First-principles data

| Compound | Symmetry | Functional | Result |
|---|---|---|---|
| SrHfTeO6 | No. 149 | PBE0 | unit cell volume (9 atoms) 133.0 Å³ |
| MgRuCuGa | F-43m | DFT-r2SCAN | cell volume V 220.2 Å³; number of atoms in the cell 16; volume per atom 13.76 Å³ |
| Cs2TiCl6 | No. 225 | DFT-r2SCAN | volume of the conventional unit cell (Z = 4) 1106 Å³ |
| TiMn2Fe | No. 216 | DFT-r2SCAN | volume of the conventional unit cell (16 atoms) 209.4 Å³ |
| K4AlTaCl12 | No. 166 | PET-MAD-S 1.6 (machine-learned potential) | cell volume V (hexagonal axes, 54 atoms) 1487 Å³ |
| Ti3Ir2ZnGaAl2 | Amm2 | GAM | cell volume 273.7 Å³; number of atoms in the cell 18 |
| K8SeO3 | No. 221 | MACE-MPA-0+D3(BJ) (machine-learned potential) | cell volume V 305.1 Å³; number of atoms in the cell 12 |
| W6RuCo | No. 200 | DFT-PBEsol | unit cell volume (8 atoms) 118.7 Å³ |